DFT results

LDA+SOC predicts that bcc Fe (Im-3m) has an average DOS within approximately ±0.2 eV of the Fermi level of 1.026 states/eV per atom, a highest spin moment of any atom of 2.000 μ_B and a magnitude of the largest atomic orbital magnetic moment of 0.046 μ_B. Experiment gives it an ordered moment of 2.175 μB (α, for Fe, 300 K, spin moment).
r²SCAN predicts that Ti2VPtC (P4/mmm) has a L* of 77, a CIE 1976 a* coordinate of 1, a CIELAB yellow-blue coordinate b* of 2 and a CIE 1976 a,b chroma of 2.
HSE predicts that B on Mg's site next to Sc on Mg's site in MgO (Fm-3m) has a binding energy for EF at the VBM (positive means attraction) of 0.11 eV, a binding energy for EF at midgap (positive means attraction) of 0.11 eV and a binding energy for neutral defects (positive means attraction) of 0.95 eV.
r2SCAN with hybrid band edges predicts that a-Ti0.9Y0.1O1.19N0.51/SiGe3 (remark: a learned potential made the glass; this method failed its lab check) has a conduction-edge offset (barrier for electrons) of 0.331 eV and a valence-edge offset (barrier for holes) of 1.98 eV.